Calculations on monoclinic SmP5O14 (#14) with r2SCAN meta-GGA yield an average atomic basin volume of samarium from Bader analysis of 15.0 Å3, an average atomic basin volume of phosphorus from Bader analysis of 2.9 Å3 and an average atomic basin volume of oxygen from Bader analysis of 15.9 Å3.
With r²SCAN+U, we obtain for monoclinic TiTaO3 (#5) a ΔHf of -2.8 eV/atom.
With r²SCAN+rVV10, we obtain for R-3m Bi2Se3(0001) on R-3m Bi2Te2Se(0001) a work of separation of 0.308 J/m² and a shortest nearest-neighbour distance across the interface of 3.72 Å.
With GLLB-SC, we obtain for orthorhombic CaZn3SeTeS2 (#25) an effective mass of electrons of 0.21 m_0.
Calculations on electrons in anorthite (CAS2) (#2) with HSE06 with spin–orbit coupling yield a Seebeck coefficient α for a doping density of 1e+18/cm³ at 900 K of -540 μV/K, a Seebeck coefficient α for a doping density of 1e+19/cm³ at 900 K of -343 μV/K and a Seebeck coefficient α for a doping density of 1e+20/cm³ at 900 K of -161 μV/K.
Calculations on a random alloy of Ag0.25Cu0.75InSe2 (#122) with HSE06 hybrid DFT yield a theoretical electronic band gap of 0.8 eV.
Calculations on orthorhombic CrFe2Rh (#25) with r2SCAN meta-GGA yield a Cr 3d orbital occupancy per atom of 5.0, a centroid of the occupied Cr 3d PDOS (EF = 0) of -2.46 eV, a Fe 3d orbital occupancy per atom of 6.6, a centroid of the occupied Fe 3d PDOS (EF = 0) of -3.04 eV, a Rh 4d orbital occupancy per atom of 8.4 and a centroid of the occupied Rh 4d PDOS (EF = 0) of -3.04 eV.
Calculations on cubic BaLu2O4 (#227) with r²SCAN with spin–orbit coupling yield a valence-band spin splitting of 0.00 meV, a valence-band spin-splitting strength αv of 0.00 eV Å, a conduction-band spin splitting Δc of 0.00 meV and a conduction band spin splitting parameter αc of 0.00 eV Å.
With r²SCAN and HSE06, we obtain for SrCaN2 (C2/m) a static k value of 12.
With r²SCAN shifted to the HSE06 gap, we obtain for trigonal CdPdTeO6 (#163) a refractive index for 589 nm light polarised normal to the c axis of 2.48 and a refractive index at 589 nm for light polarized along c of 2.19.
Calculations on rhombohedral ZnGa12Al6 (#148) with r2SCAN meta-GGA yield an energy width ΔE of the hyperbolic window of 0.00 eV and an average imaginary part of the interband relative permittivity (800–2500 nm) of 97.
Calculations on the Sb 3d5/2 core level of Nb5Sb4 (I4/m) with HSE06 hybrid DFT yield a BE relative to EF of 524.89 eV.